Calculated properties

When Pd4In3Al (space group R3) is calculated with r2SCAN, the volume-normalized absorption cross section of a small nanosphere in water (400–700 nm) is 18 μm²/μm³ and the volume-normalized absorption cross section of a small nanosphere in water (700–1350 nm) is 5.4 μm²/μm³.

We ran r2SCAN+rVV10 on a rhombohedral Al₂O₃(011̄2)/orthorhombic AlGaN₂(010) [wurtzite (10-10)] junction and found that its ideal work of separation is 1.26 J/m², its d_min (film–substrate) is 1.94 Å and its interfacial dipole energy is -0.15 eV.

We ran r2SCAN on AgCsF₆Si (space group #149) and found that its enthalpy of formation is -2.92 eV/atom.

When CaMnO3 (space group Pnma) is calculated with r2SCAN+U, the energy separation to the next valence band of the same spin is 0.00 eV.

We ran r2SCAN on ScRh3 (space group Pm-3m) and found that its average Bader volume of Sc is 9.2 Å3 and its average Bader volume of Rh is 16.6 Å3.

We ran r2SCAN+rVV10 and r2SCAN on orthorhombic tin selenide (space group #62) and found that its electron polaron coupling constant α is 0.409, its electron polaron stabilization energy is 9.0 meV, its polaron mass for electrons is 0.24 m₀ and its averaged LO-phonon energy ELO is 22 meV.

We ran r2SCAN on Al₃La₂Pd₂ (space group #12) and found that its CIE 1976 lightness is 80, its CIE 1976 a* coordinate is 0.00, its b* coordinate in CIELAB colour space is 4 and its colour coordinate C* (CIELAB) is 4.

We ran r2SCAN on BaNbF6 (space group C2/m) and found that its me* (DOS) is 5.7 m₀, its electron effective density of states (Nc) at 300 K is 3.5e+20 per cm³, its separation between the lowest conduction band and the next one of the same spin is 0.06 eV, its exchange splitting between the conduction band minima of the two spin channels is 0.44 eV, its hole effective mass mp* is 39 m₀ and its DOS effective mass m*_DOS (holes) is 18 m₀.

When CrO₁₃Rb₂V₄ (space group #5) is calculated with PBE+U, the theoretical Eg sampled on the k-grid (possibly larger than the full-zone gap, set to 0 when less than 0.1 eV) is 1.02 eV.

When Ba2Zn(BO3)2 (space group C2/m) is calculated with r2SCAN, the electron effective mass m* is 0.51 m₀.

We ran r2SCAN+rVV10 with HSE06 band edges on F-43m ZnSe(110) on P-4m2 AlGaAs2(112) [zincblende (110)], fit 2 (remark: not checked against measurements) and found that its barrier height for holes going from the film to the substrate is -0.74 eV and its barrier height for electrons going from the substrate to the film is -0.15 eV.

When Al₂C₅Li₂N₁₀Zn (space group #21) (gap: own, wavelength: 266, thickness: 500) is calculated with r2SCAN with independent particles and B3LYP's gap, at long wavelengths, the static refractive index in the independent-particle approximation is 1.73 and the long-wavelength birefringence in the independent-particle approximation is 0.560.